Task: estimate the r²SCAN result for monoclinic Y6C2NTe3 (C2/m).
Answer: interband ε2 (0.5 eV) 0.45, interband ε2 (0.75 eV) 0.11, interband ε2 (1 eV) 0.03, interband ε2 (1.25 eV) 0.69, interband ε2 (1.5 eV) 2.7 and interband ε2 (2 eV) 7.6

Task: estimate the r2SCAN+rVV10 result for rhombohedral Ba2Ni2Si (R-3m).
Answer: interband ε2 (0.5 eV) 49, interband ε2 (0.75 eV) 22, interband ε2 (1 eV) 14, interband ε2 (1.25 eV) 14, interband ε2 (1.5 eV) 14 and interband ε2 (2 eV) 12

Q: What does r²SCAN give for orthorhombic Y2NiAl2 (Immm)?
A: The interband ε2 (3 eV) is 9.8 and the interband ε2 (5 eV) is 9.5.

Task: estimate the r²SCAN result for tetragonal BaSr2Mg3 (P4/mmm).
Answer: interband ε2 (0.5 eV) 72, interband ε2 (0.75 eV) 29, interband ε2 (1 eV) 13, interband ε2 (1.25 eV) 9.3, interband ε2 (1.5 eV) 9.9 and interband ε2 (2 eV) 13

Q: What does r²SCAN give for tetragonal CaHfZrIr2 (I-4m2)?
A: The interband ε2 (0.5 eV) is 50, the interband ε2 (0.75 eV) is 22, the interband ε2 (1 eV) is 18, the interband ε2 (1.25 eV) is 13, the interband ε2 (1.5 eV) is 14 and the interband ε2 (2 eV) is 13.

Q: What does r²SCAN give for trigonal Nb3VC2As2 (P3m1)?
A: The interband ε2 (3 eV) is 15 and the interband ε2 (5 eV) is 11.

Task: estimate the r²SCAN result for Nb2VFe3 (P63/mmc).
Answer: interband ε2 (0.5 eV) 105, interband ε2 (0.75 eV) 77, interband ε2 (1 eV) 69, interband ε2 (1.25 eV) 51, interband ε2 (1.5 eV) 43 and interband ε2 (2 eV) 31

Q: What does r²SCAN give for monoclinic Zr6Pd5Au (C2/m)?
A: The interband ε2 (3 eV) is 8.1 and the interband ε2 (5 eV) is 10.

Q: What does r²SCAN give for cubic PdAgAl2 (Fm-3m)?
A: The interband ε2 (3 eV) is 13 and the interband ε2 (5 eV) is 5.4.

Q: What does r²SCAN give for tetragonal MgCo2Ge2 (I4/mmm)?
A: The interband ε2 (0.5 eV) is 35, the interband ε2 (0.75 eV) is 24, the interband ε2 (1 eV) is 20, the interband ε2 (1.25 eV) is 28, the interband ε2 (1.5 eV) is 32 and the interband ε2 (2 eV) is 11.

Task: estimate the r²SCAN result for CaZnIn2 (Cmcm).
Answer: interband ε2 (0.5 eV) 29, interband ε2 (0.75 eV) 35, interband ε2 (1 eV) 39, interband ε2 (1.25 eV) 32, interband ε2 (1.5 eV) 32 and interband ε2 (2 eV) 33

Q: What does r²SCAN give for orthorhombic Sc2Mg2Hf3 (Cmmm)?
A: The interband ε2 (0.5 eV) is 95, the interband ε2 (0.75 eV) is 66, the interband ε2 (1 eV) is 51, the interband ε2 (1.25 eV) is 34, the interband ε2 (1.5 eV) is 28 and the interband ε2 (2 eV) is 16.